Computed values

r2SCAN+rVV10 gives Y₅CoBi₂ (Pnma, No. 62) a N(EF) with SOC of 0.52 per eV per atom.

r2SCAN predicts that Ba3BiRh2O9 (P-3m1) has a N(EF) with SOC of 0.24 per eV per atom.

r2SCAN gives ScHfRuRh (P4mm, No. 99) a N(EF) with SOC of 0.28 per eV per atom and a SOC-corrected cohesive energy of 6.29 eV per atom.

r2SCAN gives Sr₆Pd₂PtN (P2₁/c, No. 14) a N(EF) with SOC of 0.61 per eV per atom.

r2SCAN predicts that Sc₈Si₃AsTe₄ (R3̄m, No. 166) has a N(EF) with SOC of 0.22 per eV per atom.

r2SCAN gives Mn3NiIr12 (P4/mmm) a N(EF) with SOC of 0.89 per eV per atom and a SOC-corrected cohesive energy of 5.85 eV per atom.

r2SCAN predicts that Sc₂Ir₅Sb (Pbam, No. 55) has a N(EF) with SOC of 0.47 per eV per atom.

r2SCAN predicts that TaV₅W₄ (P4/mmm, No. 123) has a N(EF) with SOC of 1.02 per eV per atom and a SOC-corrected cohesive energy of 6.16 eV per atom.

r2SCAN predicts that CaLaNiAu (Amm2) has a N(EF) with SOC of 0.71 per eV per atom.

r2SCAN gives Ca₂PtGa₁₂ (P4/mmm, No. 123) a N(EF) with SOC of 0.25 per eV per atom.

r2SCAN gives Gd₄UN₅ (I4/m, No. 87) a N(EF) with SOC of 0.30 per eV per atom.

r2SCAN gives NiPdSn₄ (P4/mmm, No. 123) a N(EF) with SOC of 0.37 per eV per atom.

r2SCAN predicts that ScNiRhSn (F4̄3m, No. 216) has a N(EF) with SOC of 0.50 per eV per atom.

r2SCAN predicts that Zr₂Ti₂BiSb (I4mm, No. 107) has a N(EF) with SOC of 0.44 per eV per atom.

r2SCAN gives SrSc₂Pt₂ (I4/mmm, No. 139) a N(EF) with SOC of 0.47 per eV per atom.

r2SCAN predicts that LaAu5Al2 (Immm) has a N(EF) with SOC of 0.36 per eV per atom.

r2SCAN+rVV10 gives PdCr₂Te₆ (P3̄1m, No. 162) a N(EF) with SOC of 0.43 per eV per atom.

r2SCAN predicts that TiTa₆W₂ (C2/m, No. 12) has a N(EF) with SOC of 1.00 per eV per atom and a SOC-corrected cohesive energy of 7.24 eV per atom.

r2SCAN+rVV10 predicts that Sc₂HfTe₄ (C2/m, No. 12) has a N(EF) with SOC of 0.23 per eV per atom.

r2SCAN predicts that Sc₃SnN₂ (P6₃/mmc, No. 194) has a N(EF) with SOC of 0.21 per eV per atom.

r2SCAN predicts that Sc₆Pt₁₃In₄ (Im3̄m, No. 229) has a N(EF) with SOC of 0.53 per eV per atom.

r2SCAN predicts that La₂Pt₃Ge₄Si (P4̄m2, No. 115) has a N(EF) with SOC of 0.33 per eV per atom.

r2SCAN predicts that uranium tetraaluminide (Imma, No. 74) has a N(EF) with SOC of 0.38 per eV per atom.

r2SCAN gives Y₂PtCu₃Ge₄ (P4̄m2, No. 115) a N(EF) with SOC of 0.31 per eV per atom.